Calculated properties

## Bi₂BaF₁₂ [P-1]
r2SCAN+rVV10 results
constant-volume heat capacity at 50 K: 92 J/(mol K)
constant-volume heat capacity at 100 K: 183 J/(mol K)
constant-volume heat capacity at 200 K: 276 J/(mol K)
constant-volume heat capacity at 298 K: 318 J/(mol K)
constant-volume heat capacity at 600 K: 357 J/(mol K)
constant-volume heat capacity at 1000 K: 368 J/(mol K)

## ZnRuLa₃ [P-1]
r²SCAN results
E_above_hull: 47 meV atom⁻¹
cohesive energy E_c: 4.19 eV per atom
density of states at the Fermi level: 0.74 per eV per atom
bare linear specific-heat coefficient γ_b: 8.70 mJ/(mol K²)
theoretical density: 6.83 g/cc